First-principles data

| crystal | symmetry | functional | result | measured |
|---|---|---|---|---|
| tetragonal Nb₂PdAu | P4/mmm, No. 123 | DFT-r2SCAN | shear modulus 80.6 GPa; Young's modulus 213 GPa; Poisson ratio 0.32; density 12.2 g/cm³; hydrostatic bulk modulus 200 GPa; universal anisotropy index 2.0 | - |
| Ni2Cu | P-3m1 | DFT-r2SCAN | shear modulus 85 GPa | - |
| tetragonal CuSb₂Xe₄F₂₀ | I4̄, No. 82 | r2SCAN+rVV10 | shear modulus 8.1 GPa; Young's modulus 21.1 GPa; Poisson ratio 0.29; density 4.24 g/cm³; hydrostatic bulk modulus 16.4 GPa; universal anisotropy index 1.5 | - |
| monoclinic CuHgMn₂O₆ | C2/m, No. 12 | r2SCAN+U | shear modulus 38 GPa; Young's modulus 97 GPa | - |
| orthorhombic BaCaZn | Cmcm, No. 63 | r2SCAN+rVV10 | shear modulus 10.3 GPa; Young's modulus 25.7 GPa; Poisson ratio 0.25; density 3.52 g/cm³; hydrostatic bulk modulus 16.3 GPa; universal anisotropy index 0.70 | - |
| orthorhombic Ni₅SnAs₂ | Immm, No. 71 | DFT-r2SCAN | shear modulus 56.3 GPa; Young's modulus 151 GPa; Poisson ratio 0.34; density 8.70 g/cm³; hydrostatic bulk modulus 162 GPa; universal anisotropy index 0.16 | - |
| orthorhombic YAlO₃ | Cmcm, No. 63 | DFT-r2SCAN | shear modulus 63.6 GPa; Young's modulus 163 GPa; Poisson ratio 0.28; density 4.25 g/cm³; hydrostatic bulk modulus 116 GPa; universal anisotropy index 1.2 | YAlO3 (Pnma): bulk modulus = 200.4 GPa; YAlO3 (perovskite, Pnma): density = 5.35 g/cm³ (from unit-cell volume) |
| tetragonal RhCu₅Au₂ | I4/mmm, No. 139 | DFT-r2SCAN | shear modulus 49.0 GPa; Young's modulus 134 GPa; Poisson ratio 0.37; density 12.7 g/cm³; hydrostatic bulk modulus 170 GPa; universal anisotropy index 3.1 | - |